Calculated properties

Crystal	Space group	System	Theory	Remark	Result
monoclinic Cl5Pb2Rb	P21/c, monoclinic	-	r2SCAN+rVV10	-	E_coh 3.40 eV atom⁻¹
tetragonal CuMnRh2	P4/mmm, tetragonal	-	r2SCAN with spin–orbit coupling	-	μ₀M_spin 0.94 T
tetragonal CuHf5Rh4	P4/mmm, tetragonal	-	DFT (r2SCAN)	-	mean atomic volume 17 Å^3/atom
half-Heusler IrSnTi	-	-	DFT (r2SCAN)	-	magnetization 0.19 T; spin polarization P at the Fermi energy -71 %
trigonal NZr2	P-31m, trigonal	on the lattice of Zr2O	DFT (r2SCAN)	-	resistivity ρ at 300 K 122 micro-ohm cm
F-43m InSb(110) on Pmmm KAuO2(011)	-	-	r2SCAN+rVV10 with HSE06 band edges	-	barrier height for holes going from the film to the substrate 2.45 eV; barrier height for electrons going from the substrate to the film -0.36 eV
hexagonal NbN(10-11)/rhombohedral LaCuO2(01-12)	-	-	r2SCAN+rVV10	-	d_min (film–substrate) 2.03 Å; interface dipole (ID) 1.45 eV
rhombohedral F6MoPb	R-3, rhombohedral	-	SevenNet-0 (machine-learned potential)	without LO-TO splitting	maximum zone-center phonon frequency (no LO-TO splitting) 551 cm^-1
Hg3ZrSe2Br6	P21/c	-	r2SCAN+rVV10	-	B0 24 GPa
triclinic C12H33F12N6NaO12Si2	P-1, triclinic	-	r2SCAN+rVV10	-	average Bader volume of Na 7.7 Å3; average Bader volume of Si 2.3 Å3; average Bader volume of C 6.3 Å3; average Bader volume of O 16.5 Å3; average Bader volume of N 11.8 Å3; average Bader volume of H 3.5 Å3
rhombohedral Mg3S5Zn2	R-3m, rhombohedral	-	hybrid DFT (HSE06)	-	calculated lowest direct bandgap 2.942 eV
orthorhombic AlNaP2S6	Fdd2, orthorhombic	-	hybrid DFT (HSE06)	-	calculated bandgap 3.7 eV
cubic Fe2Mn3	P4132, cubic	-	DFT (r2SCAN)	-	electron occupation of the 3d subshell per manganese atom 5.6; band center ε_3d − EF of occupied Mn states -2.95 eV; electron occupation of the 3d subshell per iron atom 6.9; band center ε_3d − EF of occupied Fe states -2.20 eV
monoclinic AuBa2NZn	P21/m, monoclinic	-	r2SCAN+rVV10	-	real part of the relative permittivity at 633 nm 3.9; optical dielectric constant (imaginary part, 633 nm) 5.5
rhombohedral GeMg4Sn	R-3m, rhombohedral	electrons	r2SCAN with spin–orbit coupling	The undoped crystal's own electrons and holes change the coefficient by 10 μV/K or more up to 10¹⁹ per cm³ at 300 K, up to 10¹⁹ at 600 K and up to 10²⁰ at 900 K, and the second set's often at heavier doping and lower temperature too. Those values hang on the gap, and on giving electrons and holes the same relaxation time. r2SCAN usually makes a gap too narrow. HSE06 gives these bands a gap of 0.13 eV	peak relaxation-time-normalized power factor at room temperature with S at least 100 μV K⁻¹ in absolute value 9.3 ×10¹⁰ W/(m K² s); peak relaxation-time-normalized power factor at 600 K with S at least 100 μV K⁻¹ in absolute value 57 ×10¹⁰ W/(m K² s)
reidite (O4SiZr)	I41/a, tetragonal	-	DFT (r2SCAN)	-	electron Fröhlich parameter αe 6.91; hole Fröhlich parameter αh 3.65; polaron binding energy for holes 320 meV; ⟨ħω_LO⟩ 84 meV